Formula & Symmetry & System & Method & Result \\
\hline
strontium rhodium antimonide (SrRh₅Sb₃) & Cmcm, #63 & - & r2SCAN & interband ε_2 at 3 eV 9.9; interband ε_2 at 5 eV 6.0 \\
ZnCdTeS & R3m, #160 & - & r2SCAN & energy relative to the most stable decomposition products 75 meV atom⁻¹; cohesive energy of the solid 2.63 eV/atom \\
strontium zinc tin germanide (Sr₂Zn₃SnGe₄) & P4̄m2, #115 & - & r2SCAN & D(E_F) with spin-orbit interaction 0.21 per eV per atom \\
AGGS & I4̄, #82 & Ge_Ga defect & r2SCAN with HSE06 band edges & (+/0) donor level above the valence band 2.16 eV; (+/0) donor level below the conduction band 0.91 eV; (0/-) acceptor level above the valence band 2.21 eV; (0/-) acceptor level below the conduction band 0.86 eV \\